DFT results

When NaBe$_{4}$Al$_{7}$O$_{15}$ (R3m) (temperature: 300, grain: 20) is calculated with Boltzmann equation in PET-MAD, on a structure that the potential relaxed and DFT didn't, the direction-averaged κ$_{L}$ for 20 nm grains at 300 K from the phonon BTE with an MLIP is 4.64 W m-1 K-1.